Calculated properties

- ZnWNbTa [I4/mmm]: HSE volume of the conventional unit cell 263.4 Å³, number of formula units Z 4, volume per atom 16.46 Å³
- WPtSrO6 [P312]: PET-OMat-S (machine-learned potential) unit cell volume 132.5 Å³, number of atoms in the cell 9
- Pd2CoFe [Cm]: r²SCAN conventional cell volume (Z = 2) 107.3 Å³, volume per atom 13.41 Å³
- Co2P [Fm-3m]: GGA-PBEsol unit-cell volume (12 atoms) 132.3 Å³